Simulation summary

Q: What does DFT-PBEsol give for SrCd₂P₂ (P3̄m1)?
A: The unit-cell volume is 115.8 Å³ and the number of atoms in the cell is 5.

Task: estimate the r2SCAN+SOC result for TiTa2Nb3 (P4/mmm).
Answer: cell volume (Z = 1) 107.1 Å³

Task: estimate the DFT-r2SCAN result for palladium diselenide (Pa3̄).
Answer: volume of the unit cell 242.6 Å³ and number of atoms in the cell 12

Q: What does DFT-r2SCAN give for MnCo₄Ga₅ (P4/mmm)?
A: The cell volume V (10 atoms) is 120.7 Å³.

Q: What does DFT-PBEsol give for Cd₂HgTe₃ (P3m1)?
A: The volume of the unit cell is 206.2 Å³ and the number of atoms in the cell is 6.

Task: estimate the r2SCAN+rVV10 result for K₃NaTeSeO₈ (P3m1).
Answer: cell volume 225.8 Å³, number of formula units Z 1 and volume per atom 16.13 Å³

Q: What does TM give for LaIrSiP (P4/nmm)?
A: The volume of the conventional unit cell (8 atoms) is 156.2 Å³.

Task: estimate the rev-vdW-DF2 result for ordered W₀.₅Mo₀.₅Te₂ (Pmmn).
Answer: volume of the conventional unit cell 305.0 Å³ and number of atoms in the cell 12